Calculated properties

compound  symmetry  case  method  peak τ-scaled power factor σS²/τ at 300 K [×10¹⁰ W/(m K² s)]  peak τ-scaled power factor σS²/τ at 600 K [×10¹⁰ W/(m K² s)]  peak τ-scaled power factor σS²/τ at 900 K [×10¹⁰ W/(m K² s)]
CaZn(SO4)2  C2/m  electrons as charge carriers  r2SCAN+SOC  3.1  8.3  15